Simulation summary

| Crystal | Symmetry | Functional | Result |
|---|---|---|---|
| AgPtSe₂ | Fd3̄m | r2SCAN+rVV10 | unit cell volume 1240 Å³; number of formula units Z 16 |
| RbSc₅Te₈ | C2/m | r2SCAN meta-GGA | unit-cell volume (28 atoms) 902.3 Å³ |